Calculated properties

ordered Hf0.5Zr0.5O2 in #7, gallium–tungsten defect pair (Ga_Hf–W_Hf), compositionally ordered alloy | PBE0 (remark: some electrons of Ga_Hf–W_Hf(-7) may be the host's own; Ga_Hf–W_Hf(-7) may not be converged; the host may rearrange around Ga_Hf–W_Hf(-7); some electrons of Ga_Hf(-3) may be the host's own; the host may rearrange around Ga_Hf(-3); some electrons of W_Hf(-4) may be the host's own; a level of Ga_Hf–W_Hf may be missing) | binding energy (positive if they attract) (Ga_Hf(-3) + W_Hf(-4) → Ga_Hf–W_Hf(-7)): -0.49 eV
BaCa5Au6 in P2/m | DFT (r2SCAN) | elastic constant (C46): -0.1 GPa
Al(001) in contact with SiC(10−10) (4H structure) | r2SCAN+rVV10 | spacing: 1.72 Å
Gd2Ti4O11 in #15, (100) surface plane, O termination above Gd, from the bulk band edges | hybrid DFT (HSE06) | surface electron affinity: 2.90 eV
NdGeBO5 in #14 | r2SCAN shifted to the HSE06 gap (remark: 4f levels left out) | onset of direct absorption at 1 per μm: 6.54 eV | calculated onset above band gap: 0.39 eV | onset of direct absorption at 10 per μm: 7.09 eV | direct absorption at 589 nm: 0.00 per μm | efficiency of an ideal solar cell 0.5 μm thick by direct absorption: 0.0 %
PtGeSe in #29 | DFT (r2SCAN) | net moment: 0.00 μB per atom
C32H28F6N8O4Zn in #2, sulfur on the fluorine site (S_F), 2i site at (0.5, 1.0, 0.66), in equilibrium with the host's decomposition products | r2SCAN+rVV10 with HSE06 band edges | formation energy with Fermi level at valence band top (charge 0): 1.42 eV | formation energy with Fermi level at valence band top (charge -1): 3.64 eV
Ba3LaRhO6 in #167, 300 K | DFT (r2SCAN) | median free path (heat carriers): 30 nm | median speed (heat carriers): 2.5 km/s | median lifetime (heat carriers): 9.4 ps
PbB5O7F3 in #36 | DFT (r2SCAN) | calculated band gap: 6.25 eV
LaCoC in P42/mmc, neutral Co vacancy, 24-atom cell, from the pure elements | DFT (PBEsol) | defect formation energy: 2.31 eV
Sr3Ca2YAlSn5O18 in #4, (001) surface plane | DFT (r2SCAN) | surface energy: 1.29 J/m²
C14H14AgN5O3 in #13, migration of the silver vacancy, ion charge: 1, path: the easiest | r2SCAN+rVV10 on a learned potential's paths | migration barrier: 1.65 eV
wurtzite CdSe in P63mc | hybrid DFT (HSE06) | calculated least direct gap: 1.58 eV [measured: band gap 1.7 eV (bulk)]
SrIn5 in #191, (10-10) surface plane, film 9.0 angstroms in thickness | DFT (PBEsol) | work function: 3.88 eV
In2S in #157, p-type conduction | HSE06+SOC | Seebeck coefficient at 900 K (doping 1e+18 per cm³): 56 μV/K | Seebeck coefficient at 900 K (doping 1e+19 per cm³): 57 μV/K | Seebeck coefficient at 900 K (doping 1e+20 per cm³): 70 μV/K | Seebeck coefficient at 900 K (doping 1e+21 per cm³): 75 μV/K
Ag3Ga in #187 | DFT (r2SCAN) | states at the Fermi level per eV per atom of its element (Ag 4d): 0.041 | states at the Fermi level per eV per atom of its element (Ga 4s): 0.068 | states at the Fermi level per eV per atom of its element (Ga 4p): 0.32
Pd12Ga3Sb in P4/mmm | DFT (r2SCAN) | colour CIELAB (L*): 84 | colour CIELAB (a*): 0.00 | colour CIELAB (b*): -1 | colour CIELAB (C*): 1
Sc4RuAu3 in #123 | DFT (r2SCAN) | absorption of a small sphere in water (400 to 700 nm): 22 μm²/μm³ | absorption of a small sphere in water (700 to 1350 nm): 8.2 μm²/μm³
AgPdAuF6 in P42nm | r2SCAN+SOC (remark: The undoped crystal's own electrons and holes change the coefficient by 10 μV/K or more up to 10¹⁸ per cm³ at 300 K, up to 10²⁰ at 600 K and up to 10²¹ at 900 K, and the second set's often at heavier doping and lower temperature too. Those values, of which some even have their sign reversed, hang on the gap, and on giving electrons and holes the same relaxation time. r2SCAN usually makes a gap too narrow. HSE06 gives these bands a gap of 1.04 eV; The holes are so heavy that they may hop rather than move in bands, which the calculation assumes) | undoped carriers of each sign (300 K): 4.1e+16 per cm³ | undoped carriers of each sign (600 K): 1e+19 per cm³ | undoped carriers of each sign (900 K): 7.8e+19 per cm³
LaVO3 in P21/c | hybrid DFT (HSE06) | sizes of the largest moments within atomic spheres (V): 1.51 μB [measured: ordered moment 1.3 μB (monoclinic, for V)]
Sc7Hf in Immm | DFT (r2SCAN) | energy of formation: 0.08 eV per atom
amorphous SiO2-TiO2-Nb2O5 (molar ratio 43.8:37.9:18.3) | r2SCAN with HSE06's shift (remark: a learned potential made the glass) | calculated Tauc gap: 4.292 eV | refractive index at 633 nm: 1.987
MnVO4·H2O in #15 | r2SCAN+U | mean electron mass: 1.50 electron masses
Mg2SiO4 in Cmc21, Mg vacancy, site 4a at 0 0.36 0.17 | r2SCAN with HSE06 band edges | emission width at 300 K (electron capture at charge -1): 0.83 eV